Simulation summary

## Cu₂NaO₄ (I4₁/a, #88)
r2SCAN+U results
cell volume V (28 atoms): 312.2 Å³

## AuAg (R3̄m, #166)
EAM (force field) results
unit-cell volume (hexagonal axes, Z = 3): 100.6 Å³

## antiperovskite SnCr₃N
GGA-PBE results
unit cell volume (Z = 1): 61.95 Å³
volume per atom: 12.39 Å³

## NdBO₃ (R3̄c, #167)
r²SCAN results
unit cell volume (hexagonal axes): 399.0 Å³
number of formula units Z: 6

## RuKF₆ (R3̄, #148)
DFT-LDA results
volume of the unit cell (hexagonal axes): 310.4 Å³
number of atoms in the cell: 24

## LiRuSb2O6 (R3)
SevenNet-l3i5 (machine-learned potential) results
remark: doubtful: it relaxed to a cell whose proportions differ from the given one's by over 8%
unit cell volume (hexagonal axes, 30 atoms): 396.4 Å³

## InCoF₇ (C222₁, #20)
r2SCAN+U+rVV10 results
cell volume: 434.5 Å³
number of formula units Z: 4
volume per atom: 12.07 Å³

## C₄Cl₃CoO₄Ge (R3, #146)
HSE06+D3(BJ) results
unit cell volume (hexagonal axes, Z = 3): 762.2 Å³
volume per atom: 19.54 Å³

## GaBiSe₂Te (P3m1, #156)
r2SCAN+D3(BJ) results
unit cell volume: 405.7 Å³
number of formula units Z: 3
volume per atom: 27.04 Å³

## RbNaTe (Pnma)
r2SCAN+rVV10 results
conventional cell volume (Z = 4): 424.4 Å³

## ordered ZnTe₀.₂₅Se₀.₇₅ (R3̄m, #166)
r2SCAN+D3(BJ) results
unit cell volume (hexagonal axes): 1159 Å³
number of atoms in the cell: 48

## AlGaAsSb (R3m, #160)
GGA-PBE results
volume of the unit cell (hexagonal axes, 12 atoms): 320.0 Å³

## ordered AlSe₀.₅S₀.₅ (P6̄m2, #187)
PET-OMAD-S+D3(BJ) (machine-learned potential) results
volume of the unit cell: 175.4 Å³
number of atoms in the cell: 8
volume per atom: 21.93 Å³

## Mg₂TeO₅ (Cmcm, #63)
r²SCAN results
unit cell volume: 387.4 Å³
number of atoms in the cell: 32

## rock-salt ZrN (Fm-3m)
GGA-PBE results
volume of the conventional unit cell: 97.92 Å³
number of formula units Z: 4

## AlCo₂Lu₂ (Immm, #71)
HISS results
remark: doubtful: it relaxed to a cell whose proportions differ from the given one's by over 8%
unit cell volume (10 atoms): 171.4 Å³

## Hf₄N₄At₃Br (Fmm2, #42)
vdW-DF2 results
conventional cell volume: 1267 Å³
number of atoms in the cell: 48
volume per atom: 26.39 Å³

## InAl2GaSb4 (I-4)
GGA-PBEsol results
unit cell volume (16 atoms): 484.1 Å³

## CoFe2O4 (Fd-3m)
GGA-PBE results
conventional cell volume (Z = 8): 538.8 Å³
volume per atom: 9.622 Å³

## ordered HgS₀.₅Te₀.₅ (Fdd2, #43)
MACE-MPA-0 (machine-learned potential) results
volume of the conventional unit cell: 1022 Å³
number of atoms in the cell: 32

## CdSe (P6₃/mmc, #194)
PBE+D3(BJ) results
unit-cell volume: 91.63 Å³
number of atoms in the cell: 4

## Sr₄Sb₂O (I4mm, #107)
SCAN results
unit cell volume: 429.4 Å³
number of atoms in the cell: 14
volume per atom: 30.67 Å³

## double perovskite BiLuBa₂O₆
BLYP+D3 results
unit cell volume: 661.6 Å³
number of formula units Z: 4

## Ba₂PSbS₆ (Fm3̄m, #225)
MACE-MPA-0 (machine-learned potential) results
volume of the unit cell (40 atoms): 966.8 Å³